DFT results

At the r2SCAN level, HfTiNb2C4 [P2/m, no. 10] shows a NN Nb–C separation of 2.22 Å, a NN Ti–C separation of 2.23 Å and a NN Hf–C separation of 2.26 Å. At the r2SCAN level, Y6PtP2S3 [C2/m] shows a NN Y–P separation of 2.77 Å, a NN Y–S separation of 2.78 Å and a NN Y–Pt separation of 2.80 Å. At the r2SCAN level, Ni14PtSn [Amm2, no. 38] shows a nearest-neighbour Ni–Ni distance of 2.43 Å, a NN Ni–Pt separation of 2.53 Å and a NN Ni–Sn separation of 2.53 Å. According to r2SCAN, LiCuV4O12 [C2, no. 5] has a NN V–O separation of 1.62 Å, a NN Cu–O separation of 1.95 Å and a NN Li–O separation of 2.01 Å. According to r2SCAN, MgMn4P2 [Cmmm, no. 65] has a nearest-neighbour P–P distance of 2.24 Å, a NN Mn–P separation of 2.36 Å and a NN Mg–P separation of 3.06 Å. According to r2SCAN+rVV10, Li2CeYTe4 [P2/m] has a NN Li–Te separation of 3.02 Å, a NN Y–Te separation of 3.09 Å and a NN Ce–Te separation of 3.16 Å. At the r2SCAN level, CaMg3In4 [P4/mmm] shows a NN Mg–In separation of 3.07 Å and a NN Ca–In separation of 3.24 Å. According to r2SCAN+U, Li2CoP4O12 [C2/c] has a NN P–O separation of 1.48 Å, a NN Li–O separation of 1.93 Å and a NN Co–O separation of 2.06 Å. At the r2SCAN level, Cu9Ag [P4/mmm, no. 123] shows a nearest-neighbour Cu–Cu distance of 2.51 Å and a nearest-neighbour Ag–Ag distance of 2.61 Å. At the r2SCAN level, Ti3Au4 [I4/mmm, no. 139] shows a NN Ti–Au separation of 2.74 Å. According to r2SCAN+rVV10, CH5ClN6 [P21/c, no. 14] has a NN H–N separation of 1.03 Å, a nearest-neighbour N–N distance of 1.28 Å, a NN C–N separation of 1.32 Å and a NN H–Cl separation of 2.01 Å. At the r2SCAN level, YScCu2 [P4/mmm] shows a NN Sc–Cu separation of 2.90 Å and a NN Y–Cu separation of 2.90 Å. At the r2SCAN+rVV10 level, K3Cr2VTe6 [C2/m, no. 12] shows a NN Cr–Te separation of 2.78 Å, a NN V–Te separation of 2.80 Å and a NN K–Te separation of 3.43 Å. At the r2SCAN level, BaPdIrO6 [P312, no. 149] shows a NN Ir–O separation of 1.93 Å, a NN Pd–O separation of 2.00 Å and a NN Ba–O separation of 2.66 Å. According to r2SCAN+rVV10, TeS2 (tellurium disulfide) [R-3m, no. 166] has a NN Te–S separation of 2.68 Å. According to r2SCAN, K2NaLaF6 [P21/c] has a NN Na–F separation of 2.31 Å, a NN La–F separation of 2.32 Å and a NN K–F separation of 2.64 Å. At the r2SCAN+rVV10 level, In(SeO3)Cl [Pbca, no. 61] shows a NN Se–O separation of 1.69 Å, a NN In–O separation of 2.12 Å and a NN In–Cl separation of 2.54 Å. According to r2SCAN, Ti4InC2S [P-6m2, no. 187] has a NN Ti–C separation of 2.12 Å, a NN Ti–S separation of 2.50 Å and a NN Ti–In separation of 3.02 Å. According to r2SCAN, PrSeF [P4/nmm, no. 129] has a NN Pr–F separation of 2.57 Å and a NN Pr–Se separation of 3.05 Å. At the r2SCAN level, Zn2WMoN4 [P-6m2, no. 187] shows a NN Mo–N separation of 2.12 Å, a NN W–N separation of 2.12 Å and a NN Zn–N separation of 2.17 Å. According to r2SCAN, Rb2Li3GaS4 [Ibam, no. 72] has a NN Ga–S separation of 2.30 Å, a NN Li–S separation of 2.43 Å and a NN Rb–S separation of 3.48 Å. At the r2SCAN+rVV10 level, Fr2ThBr6 [Fm-3m, no. 225] shows a NN Th–Br separation of 2.83 Å and a NN Fr–Br separation of 3.96 Å. According to r2SCAN, NbNi3Al2 [P4/mmm] has a NN Ni–Al separation of 2.44 Å and a NN Nb–Ni separation of 2.72 Å. At the r2SCAN level, AgMg2InS4 [I-42m] shows a NN Mg–S separation of 2.45 Å, a NN In–S separation of 2.47 Å and a NN Ag–S separation of 2.57 Å. At the r2SCAN+rVV10 level, RbK2MoS4 [C2, no. 5] shows a NN Mo–S separation of 2.23 Å, a NN K–S separation of 3.09 Å and a NN Rb–S separation of 3.23 Å. At the r2SCAN level, La4Rh3 [I-43d, no. 220] shows a NN La–Rh separation of 2.84 Å. At the r2SCAN+U level, CuCd(AsO4)(OH) [Pnma, no. 62] shows a NN H–O separation of 0.99 Å, a NN As–O separation of 1.68 Å, a NN Cu–O separation of 1.90 Å and a NN Cd–O separation of 2.24 Å. At the r2SCAN+rVV10 level, TlEuBr3 [Cmcm, no. 63] shows a NN Eu–Br separation of 2.97 Å and a NN Tl–Br separation of 3.26 Å. At the r2SCAN+rVV10 level, C23H40N2O5 [P1, no. 1] shows a NN H–N separation of 1.02 Å, a NN C–H separation of 1.08 Å and a NN C–O separation of 1.22 Å. At the r2SCAN+U level, Ra2MnZrO6 [Fm-3m] shows a NN Mn–O separation of 1.97 Å, a NN Zr–O separation of 2.13 Å and a NN Ra–O separation of 2.90 Å. According to r2SCAN, MgPd3 [Pmmn, no. 59] has a NN Mg–Pd separation of 2.75 Å and a nearest-neighbour Pd–Pd distance of 2.76 Å. According to r2SCAN, D023 hafnium trialuminide has a nearest-neighbour Al–Al distance of 2.81 Å and a NN Hf–Al separation of 2.81 Å.